According to PBEsol+DMFT, VTa3CN3 in P3m1 has a Sommerfeld coefficient γ of 8.160 mJ/(mol K²).
According to PBEsol+DMFT, Ir₂CoRuSi₂ in P3m1 has a Sommerfeld coefficient γ of 12.924 mJ/(mol K²).
According to PBEsol+DMFT, the (100) surface of CaRhSi in P4/nmm (4.1 Å film) has a Sommerfeld coefficient γ of 8.133 mJ/(mol K²).
According to PBEsol+DMFT, Pt₄Ni₃Ga in I4/mmm has a Sommerfeld coefficient γ of 48.560 mJ/(mol K²).
At the PBEsol+DMFT level, Sc₂TiIr₃ in P2/m shows a Sommerfeld coefficient γ of 5.706 mJ/(mol K²).
According to PBEsol+DMFT, HoFe3C2 in P6/mmm has a Sommerfeld coefficient γ of 24.042 mJ/(mol K²).
At the PBEsol+DMFT level, WRh₃ in P6₃/mmc shows a Sommerfeld coefficient γ of 7.932 mJ/(mol K²).
At the PBEsol+DMFT level, the (11-20) surface of Co₂AgAl₄ in R3m (4.2 Å film) shows a Sommerfeld coefficient γ of 83.09 mJ/(mol K²).
At the PBEsol+DMFT level, Ti₂TaN₃ in Immm shows a Sommerfeld coefficient γ of 6.660 mJ/(mol K²).
At the PBEsol+DMFT level, the (100) surface of YNiSiN in P4/nmm (7.2 Å film) shows a Sommerfeld coefficient γ of 6.356 mJ/(mol K²).
According to PBEsol+DMFT, CoNi₂Ga in P4/mmm has a Sommerfeld coefficient γ of 76.92 mJ/(mol K²).
According to PBEsol+DMFT, VReSe₄ in Cm has a Sommerfeld coefficient γ of 4.110 mJ/(mol K²).
According to PBEsol+DMFT, the (110) surface of MgWRh2 in P4/mmm (4.0 Å film) has a Sommerfeld coefficient γ of 7.372 mJ/(mol K²).
At the PBEsol+DMFT level, HfFe₂Al in P4/mmm (P4/mmm order with 33% unlike pairs) shows a Sommerfeld coefficient γ of 19.556 mJ/(mol K²).
At the PBEsol+DMFT level, the (110) surface of ZrNbO₄ in I4₁md (7.2 Å film) shows a Sommerfeld coefficient γ of 14.208 mJ/(mol K²).
According to PBEsol+DMFT, the (110) surface of FeCoAl₂ in Fm-3m (6.0 Å film) has a Sommerfeld coefficient γ of 38.964 mJ/(mol K²).